Calculated properties

Calculations on NbMo3N4 in P-6m2 with r²SCAN+SOC yield a unit cell volume of 81.61 Å³ and a number of formula units Z of 1.
Calculations on GaAl3O6 in R32 with PBE yield a unit cell volume (hexagonal axes) of 545.6 Å³ and a number of formula units Z of 6.
Calculations on t-Te with PBE yield a unit cell volume of 105.3 Å³ and a number of atoms in the cell of 3.
Calculations on LiSi2 in P-3m1 with PET-OMAD-S (machine-learned potential) yield a unit cell volume (Z = 1) of 52.44 Å³.